- orthorhombic calcium lanthanum nickel silicide CaLaNi₂Si₄ (space group Amm2): optB88-vdW cell volume 285.0 Å³, number of formula units Z 2